First-principles data

Calculations on C25H35NO4 (space group P1, #1) with r2SCAN+rVV10 yield an E above hull of 133 meV/atom, an atomization energy per atom of 4.68 eV/atom and a ρ of 1.26 g/cm³.
Calculations on Na2LiTlBr4 (space group Cmcm) with r2SCAN shifted to the HSE06 gap with spin–orbit coupling yield a lowest photon energy with direct absorption coefficient α_dir ≥ 1 μm⁻¹ of 4.61 eV, a calculated E_onset − Eg of 0.12 eV, a lowest photon energy with direct absorption coefficient α_dir ≥ 10 μm⁻¹ of 4.70 eV, an α at 589 nm (direct transitions only) of 0.00 per μm and an ideal PCE at 0.5 μm absorber thickness (direct transitions only) of 0.0 %.